Computed values

tetragonal Rh2WGa (P4/mmm) | DFT (r2SCAN) | average atomic basin volume of rhodium from Bader analysis: 15.7 Å^3 | average atomic basin volume of tungsten from Bader analysis: 14.0 Å^3 | average atomic basin volume of gallium from Bader analysis: 10.8 Å^3